Calculated properties

TiNb2C3 in C2/m
functional: DFT-r2SCAN
formation energy: -0.78 eV/atom

In3Te4 in C2/m
functional: BEEF-vdW
remark: doubtful: it includes the strain energy of another functional's geometry
formation energy: -0.21 eV/atom

Cu₂PtIn in I4/mmm
functional: DFT-r2SCAN
formation energy: -0.22 eV/atom

NbSe₃ in P2₁/m
functional: DFT (LDA)
formation energy: -0.73 eV/atom

KBSiS₄ in I4̄
functional: DFT-r2SCAN
formation energy: -0.79 eV/atom

La₄Te₃SeS₂ in Pm
functional: rVV10
formation energy: -1.72 eV/atom

MoNb₂Si₃Ge₃ in C2
functional: DFT-r2SCAN
formation energy: -0.34 eV/atom

AlTlSb₂ in I4̄2d
functional: r²SCAN+SOC
formation energy: -0.09 eV/atom